Compound  Space group  Theory  4p orbital population per Ga atom (occupied states)  Occupied Ga 4p band center relative to the Fermi level [eV]
Ba2CuGa7  P4mm  r2SCAN meta-GGA  2.3  -2.96